Within r2SCAN meta-GGA, ScMgPtAu (F-43m) is found to have a Bader volume averaged over Sc sites of 10.2 Å3, a Bader volume averaged over Mg sites of 5.6 Å3, a Bader volume averaged over Pt sites of 27.9 Å3 and a Bader volume averaged over Au sites of 26.4 Å3.
Within r2SCAN meta-GGA, a configurationally random alloy of Y0.762Mg0.238NiSb (F-43m) is found to have an average nearest-neighbor distance d(Y–Ni) of 2.74 Å and an average nearest-neighbor distance d(Mg–Ni) of 2.67 Å.
Rb5AgBi2 (R-3m) was studied in r2SCAN+rVV10, where its occupation n_6p per Bi atom equals 4.6 and its centre of gravity of the occupied Bi 6p states with respect to the top of the valence band equals -0.66 eV.
SrIn2S4 (strontium indium sulfide) (Fddd) was studied in r2SCAN+rVV10 and r2SCAN, where its electron Fröhlich coupling constant equals 1.02, its electron polaron binding energy equals 34 meV, its polaron-renormalized electron effective mass equals 0.34 m₀ and its average LO phonon energy equals 33 meV.
Within PET-OMAD-S (machine-learned potential), MgYNO (P4/mmm) (remark: without LO-TO splitting) is found to have a highest-frequency Γ mode without LO–TO splitting of 510 cm^-1.
AgUF6 (R-3) was studied in HSE06 hybrid DFT, where its maximum absolute local magnetic moment on U (atomic-sphere integration) equals 0.87 Bohr magnetons.
Within r2SCAN meta-GGA, Sc2ZrIn (P4/mmm) (+2% biaxial strain in the (001) plane, other dimensions held) is found to have a lowest q = 0 optical phonon frequency ν_opt (minus sign if imaginary) of 105.7 cm^-1.
Zr2Fe3Ga4 (Fmmm) was studied in r2SCAN meta-GGA, where its logarithmic derivative of the magnetic moment with respect to volume equals 1.26 and its bulk modulus under hydrostatic loading equals 131 GPa.